First-principles data

Calculations on SbAs₂P [P4mm, No. 99] with DFT-r2SCAN yield a reflectance (450 nm) of 75 %, a reflectance (550 nm) of 77 %, a reflectance (633 nm) of 78 % and a reflectance (650 nm) of 77 %.
With DFT-r2SCAN, we obtain for Ca₂VO₃(AsO₄) [Cm, No. 8] (evaluated at temperature T = 300 K) a median speed (heat carriers) of 2.8 km/s.
With r2SCAN+U, we obtain for NaFe(AsO₄)F [C2/c, No. 15] an energy above hull of 0.0 meV/atom and a density of 4.05 g/cm³.
Calculations on AgSn₂ [Fm3̄m, No. 225] (+1.6% equibiaxial strain in (111)) with DFT-PBEsol yield a density of states within about 0.2 eV of the Fermi level of 0.492 states/eV per atom, a mean Fermi velocity of 10.13 10⁵ m/s and a mean in-plane stress, positive in tension of -0.003 GPa.
With r2SCAN+rVV10, we obtain for C17H21N [P-1] an energy above hull of 132 meV/atom, a cohesive energy of 4.80 eV/atom and a density of 1.25 g/cm³.
With DFT-r2SCAN, we obtain for Cs₃(NH₃)₄F₃ [I4̄3d, No. 220] a static permittivity of 6.7.
With vdW-DF, we obtain for Mg₂NH [R3̄m, No. 166] a volume of 13.7 Å³/atom.
With HSE06 + spin-orbit coupling, we obtain for conduction electrons in Sr₃Al₂MoO₉ [P3̄m1, No. 164] a Seebeck coefficient at 300 K (doping 1e+18 per cm³) of -652 μV/K, a Seebeck coefficient at 300 K (doping 1e+19 per cm³) of -458 μV/K, a Seebeck coefficient at 300 K (doping 1e+20 per cm³) of -286 μV/K and a Seebeck coefficient at 300 K (doping 1e+21 per cm³) of -140 μV/K.
With r2SCAN + spin-orbit coupling, we obtain for electrons in Ga5As3S3 [Pmm2] a highest power factor over relaxation time (with a coefficient of at least 100 microvolt per K, 300 K) of 2.6 ×10¹⁰ W/(m K² s), a highest power factor over relaxation time (with a coefficient of at least 100 microvolt per K, 600 K) of 11 ×10¹⁰ W/(m K² s) and a highest power factor over relaxation time (with a coefficient of at least 100 microvolt per K, 900 K) of 26 ×10¹⁰ W/(m K² s).
Calculations on electron self-trapping in strontium thiocyanate [C2/c, No. 15] with DFT-r2SCAN yield a trapping energy of 0.92 eV, a level below conduction band of 2.87 eV and a distortion energy of 1.95 eV.
Calculations on CaIrF₆ [R3̄, No. 148] with DFT-r2SCAN (remark: the magnetic order is undecided) yield a net moment of 0.12 μB/atom.
Calculations on CaZrTeO₆ [P312, No. 149] with DFT-HSE06 yield a computed least direct gap of 4.76 eV, a computed band gap with spin-orbit coupling of 4.57 eV and a computed least direct gap with spin-orbit coupling of 4.76 eV.